{"formula": "triclinic TaSiICl7", "sg": "#1", "xc": "r2SCAN+rVV10", "magnetic moment per formula unit [μB]": 0.00}
{"formula": "Ba5Sb4Te3", "sg": "P-3m1", "xc": "r2SCAN+rVV10", "net moment [μB/formula unit]": 0.00}
{"formula": "hexagonal TiNiAs", "sg": "#186", "xc": "r2SCAN", "net moment [μB/formula unit]": 0.00}
{"formula": "orthorhombic CuTiSnS4", "sg": "#74", "xc": "r2SCAN", "magnetic moment [μB per formula unit]": 0.00}
{"formula": "NiIr2F8", "sg": "C2/m", "xc": "r2SCAN+U", "magnetic moment [μB per formula unit]": 0.00}
{"formula": "B4As4S7", "sg": "P-1", "xc": "r2SCAN+rVV10", "total spin moment [μB/formula unit]": 0.00}
{"formula": "tetragonal DyGaH4F2", "sg": "#139", "xc": "PBEsol", "remark": "another spin order may be lower", "net magnetisation [μB per formula unit]": 4.89}
{"formula": "tetragonal Sr2Cu2CoO2S2", "sg": "#139", "xc": "HSE06", "remark": "other calculations of this phase find no net moment", "total spin moment per formula unit [μB]": 3.00}